| compound | symmetry | method | formation energy from the elements [eV atom⁻¹] |
|---|---|---|---|
| NaCrCl₃ | Cc | r2SCAN+U | -1.61 |
| Ca3La2Sb4 | P63/mcm | r2SCAN+rVV10 | -1.19 |